Calculated properties

Formula & Space group & System & Theory & Remark & Result \\
\hline
amorphous As26Ge18S56 & - & - & r2SCAN+rVV10 & a learned potential made the glass & mass density (ρ) 3.043 g/cm^3; elastic modulus 16.5 GPa; mean number of nearest neighbours 2.62; bond length (mean) 2.287 angstrom; formation energy -0.158 eV per atom \\
monoclinic YNbO$_{4}$ & P2/c, #13 & -2.4% axial strain in the [100] direction & hybrid DFT (HSE06) & - & frequency of the lowest Γ-point optical mode (negative values denote imaginary frequencies) 130.4 cm⁻¹ \\
monoclinic PdBr$_{3}$F & C2/m, #12 & - & DFT (r2SCAN) & - & CIE 1976 lightness 66; CIE a* -1; b* value 6; C*$_{ab}$ 6 \\
monoclinic B$_{4}$C & Cm, #8 & chlorine at the carbon position (ClC), 2a site, fractional coordinates 0.57, 0, 0.92, growth limit where the defect forms most readily & r2SCAN with HSE06 band edges & further charges may be stable & formation energy in the +3 charge state with the Fermi level at the valence band maximum 3.78 eV; formation energy in the +2 charge state with the Fermi level at the valence band maximum 4.45 eV; formation energy in the +1 charge state with the Fermi level at the valence band maximum 5.75 eV; formation energy in the 0 charge state with the Fermi level at the valence band maximum 7.96 eV; formation energy in the -1 charge state with the Fermi level at the valence band maximum 11.19 eV; formation energy in the -2 charge state with the Fermi level at the valence band maximum 14.26 eV \\
Mg2RhBi5 & Cmcm & - & r2SCAN+rVV10 & - & unscreened Drude plasma energy 3.29 eV; lowest unscreened intraband plasma energy over electric-field directions 2.77 eV; lowest bulk plasmon energy 14.33 eV; localised surface plasmon Q factor (−ε$_{1}$/ε$_{2}$) for 633 nm light 0.22; solar absorptance at zero transmittance 37 %; T$_{lum}$ (film thickness 10 nm) 19 % \\
Y3Co6Ga2 & Im-3m & - & DFT (r2SCAN) & - & shortest Co–Ga bond length 2.48 angstrom; shortest Y–Co bond length 2.79 angstrom \\
monoclinic Sc$_{2}$RhGeSi & C2/m, #12 & - & DFT (r2SCAN) & - & electronic DOS at the Fermi energy 0.48 per eV per atom \\
BaLaCuTeS2 & Cmcm & - & HSE06 + SOC & - & n$_{i}$(900 K) 4e+15 cm⁻³ \\
monoclinic BaLa$_{2}$TiO$_{6}$ & Pc, #7 & - & DFT (r2SCAN) & - & K$_{0}$ 137 GPa \\
tetragonal Hf$_{5}$MoRu$_{4}$ & P4/mmm, #123 & - & DFT (r2SCAN) & - & imaginary part of the interband dielectric function at 3 eV 17; imaginary part of the interband dielectric function at 5 eV 13 \\
AgAuTe4 & P2/c & - & r2SCAN+rVV10 & - & E$_{form}$ -0.08 eV per atom \\
orthorhombic TaPt$_{2}$ & Cmcm, #63 & - & DFT (r2SCAN) & - & EFG V$_{zz}$ (Ta) -8.23 ×10²¹ V/m²; EFG asymmetry parameter η at the Ta site 0.00; Ta quadrupolar coupling magnitude 631 MHz; position of the highest-frequency peak in the tantalum NQR spectrum 135 MHz \\
monoclinic RhBiAs & P2$_{1}$/c, #14 & - & DFT (r2SCAN) & - & EFG V$_{zz}$ (As) -11.7 ×10²¹ V/m²; EFG asymmetry parameter η at the As site 0.55; As quadrupolar coupling magnitude 88.1 MHz; position of the highest-frequency peak in the arsenic NQR spectrum 46.2 MHz \\
orthorhombic TaCoP & Pnma, #62 & - & DFT (r2SCAN) & - & net magnetic moment μ 0.25 μB/atom \\
tetragonal Ti$_{5}$MoIr$_{4}$ & P4/mmm, #123 & - & DFT (r2SCAN) & - & Re ε$_{r}$ at 633 nm wavelength 3.0; imaginary permittivity ε″ at 633 nm 25 \\
BaHfSe3 & P-1 & - & r2SCAN+rVV10 shifted to the HSE06 gap & - & calculated energy difference ΔE (absorption onset minus band gap) 0.03 eV; E$_{onset}$ (direct absorption, α = 10/μm) 1.41 eV; maximum theoretical PV efficiency for a 0.5-micrometer-thick absorber (direct absorption only) 19.6 % \\
monoclinic Ba$_{2}$Mg$_{2}$P$_{3}$ & C2/m, #12 & - & HSE06 + SOC & - & Seebeck coefficient S of the undoped material at 600 K -190 uV/K; Seebeck coefficient S of the undoped material at 900 K -167 uV/K \\
tetragonal CdSnAs$_{2}$ (110)/cubic InAs (110) heterojunction & - & - & r2SCAN+rVV10 with dielectric-dependent hybrid r2SCAN band edges & not checked against measurements & valence-band edge of the film above that of the substrate 0.04 eV; conduction-band edge of the film above that of the substrate -0.06 eV \\
triclinic C$_{16}$H$_{14}$IN$_{3}$O$_{2}$ & P1, #1 & - & r2SCAN+rVV10 & - & elastic constant C$_{45}$ 1.5 GPa; elastic constant C$_{46}$ 0.2 GPa; elastic constant C$_{56}$ 0.1 GPa \\
hexagonal NbRhGe(10-11) surface & P-62m, #189 & - & r2SCAN+rVV10 & - & surface energy γ 2.35 J m⁻² \\
cubic TiTaNb$_{2}$ & F-43m, #216 & fixed TiTaW$_{2}$ cell & DFT-PBEsol & - & near-Fermi-level density of states (DOS, window half-width ≈ 0.2 eV) 1.637 states/eV per atom; avg. Fermi velocity v$_{F}$ 4.470 10⁵ m/s \\
triclinic C$_{9}$H$_{14}$N$_{4}$O & P-1, #2 & - & r2SCAN+rVV10 & - & EFG V$_{zz}$ (O) 17.4 ×10²¹ V/m²; EFG asymmetry parameter η at the O site 0.36; O quadrupolar coupling magnitude 10.8 MHz; position of the highest-frequency peak in the oxygen NQR spectrum 3.15 MHz \\
TbTe3 & Cmcm & - & r2SCAN+rVV10 & - & hyperbolic window width 1.95 eV; avg. Im ε$_{inter}$ for λ from 800 to 2500 nm 17 \\
tetragonal MgZrPd$_{2}$Cu$_{2}$Al$_{2}$ & P-4m2, #115 & - & DFT (r2SCAN) & - & elastic constant C$_{11}$ 193 GPa; elastic constant C$_{12}$ 74.8 GPa; elastic constant C$_{13}$ 115 GPa; elastic constant C$_{33}$ 164 GPa; elastic constant C$_{44}$ 54.5 GPa; elastic constant C$_{66}$ 23.8 GPa \\
monoclinic SrBOF$_{3}$ & P2$_{1}$/c, #14 & - & DFT (r2SCAN) & - & ion-clamped dielectric constant 2.31; ionic permittivity 7.06; refraction index 1.52; refractive index anisotropy (Δn) 0.020; normal-incidence reflectance below the band gap 0.043; α$_{e}$ 5.04 Å³ per formula unit \\
orthorhombic Sr$_{2}$Ga$_{5}$Al$_{3}$ & Ibam, #72 & - & DFT (r2SCAN) & - & E$_{form}$ -0.42 eV per atom \\
tetragonal Ba$_{5}$CaMg$_{4}$ & P4/mmm, #123 & - & DFT (r2SCAN) & - & N_5d(E$_{F}$) of Ba in states/(eV·Ba atom) 1.07; N_3d(E$_{F}$) of Ca in states/(eV·Ca atom) 0.56 \\
rhombohedral Ba$_{2}$N & R-3m, #166 & - & r2SCAN+rVV10 & - & n(Ba 5p) per atom summed over filled states 6.0; centre of gravity of the occupied Ba 5p states with respect to the Fermi energy -13.92 eV; n(N 2p) per atom summed over filled states 4.7; centre of gravity of the occupied N 2p states with respect to the Fermi energy -2.08 eV \\
PbUTaS6 & P-31c & - & r2SCAN+rVV10 & - & n(Ta 5d) per atom summed over filled states 3.5; n(S 3p) per atom summed over filled states 4.5; occupied S 3p band center relative to the valence band maximum -2.84 eV \\
film of monoclinic Pd$_{7}$Se$_{2}$ (100) on hexagonal TiB$_{2}$ (0001) & - & - & r2SCAN+rVV10 & - & work per unit area to separate the interface into two free surfaces 4.55 J m⁻²; closest atomic contact across the interface 2.43 angstrom; CPD 0.15 eV \\
rhombohedral Ba$_{8}$Pt$_{3}$S & R-3m, #166 & - & r2SCAN+rVV10 & - & mean atomic volume 45.2 Å3/atom \\
tetragonal Pd$_{4}$Ag$_{2}$ZnCd & P4/mmm, #123 & - & DFT (r2SCAN) & - & mean atomic volume 15.8 Å3/atom \\